First-principles data

We ran r2SCAN+rVV10 on amorphous Hf<sub>0.45</sub>Zr<sub>0.23</sub>Si<sub>0.18</sub>Al<sub>0.14</sub>O<sub>1.333</sub>N<sub>0.398</sub> (remark: a learned potential made the glass; this method failed its lab check; its conductivities tend to be low) and found that its Allen-Feldman thermal conductivity at 300 K is 0.799 W/m·K and its thermal diffusivity at 300 K is 0.333 mm²/s. We ran DFT-r2SCAN on Ag1 Hf4 Ir1 (P4/mmm) and found that its unscreened Drude plasma energy is 3.54 eV, its minimum Drude plasma frequency over polarization directions is 2.18 eV, its lowest plasmon frequency is 13.76 eV, its solar-weighted absorptance of an optically thick sample is 43 %, its daylight transmission at 10 nm thickness is 21 % and its width of the hyperbolic region is 0.00 eV. When Ag2 Cl6 Mg1 Mn1 (R3) is calculated with r2SCAN+U, the electron effective mass is 0.36 m_e. When monolayer WS<sub>2</sub> supported on NiSi<sub>2</sub>(110) is calculated with r2SCAN+rVV10, the unrelaxed W<sub>sep</sub> is 0.355 J m-2, the interlayer distance is 3.33 angstrom, the WF of the contact is 4.94 eV and the E<sub>vac</sub>(with sheet) − E<sub>vac</sub>(without sheet) is -0.124 eV. We ran r2SCAN+rVV10 on Pb1 Sr3 Te4 (Pmmm) and found that its average QTAIM charge of Sr is 1.48 e, its average QTAIM charge of Pb is 0.82 e and its average QTAIM charge of Te is -1.32 e. When the (10-10) Bi7 Rh12 Sr2 surface (P-6) is calculated with DFT-r2SCAN, the surface formation energy is 0.8 J m-2. We ran DFT-r2SCAN on magnesium molybdate (Cmcm) and found that its lowest zone-center optical phonon frequency (negative if imaginary) is 113.1 cm^-1, its orientation-averaged phonon thermal conductivity at 300 K is 8.003 W/m·K and its mean phonon thermal conductivity κ<sub>ph</sub> at 300 K, excluding phonon-isotope scattering is 8.207 W/m·K. When O1 Sc2 Zr1 (P6<sub>3</sub>/mmc) is calculated with DFT-r2SCAN, the second-order elastic constant C<sub>11</sub> is 206 GPa, the second-order elastic constant C<sub>12</sub> is 60.3 GPa, the second-order elastic constant C<sub>13</sub> is 52.4 GPa, the second-order elastic constant C<sub>33</sub> is 211 GPa and the second-order elastic constant C<sub>44</sub> is 50.5 GPa. We ran mBEEF on Au3 Cr1 (I4/mmm) and found that its total magnetic moment per atom is 0.0 μB per atom. When Se vacancy in 2H-WSe2 (P63/mmc) is calculated with DFT-HSE06, the PL band width W(300 K) for hole capture by the -1 state is 0.19 eV. We ran DFT-r2SCAN on Dy2 In1 Pd2 (P4/mbm) and found that its T<sub>c</sub> (μ* = 0.10, no 4f moments) is 0.33 K and its T<sub>c</sub> (μ* = 0.16, no 4f moments) is 0.00 K. We ran vdW-DF2 on Ag5 F8 In1 (I-4) (remark: doubtful: the gap is so narrow that the bands may be inverted) and found that its hole effective mass m<sub>h</sub>* harmonically averaged over directions is 3.425 m_e.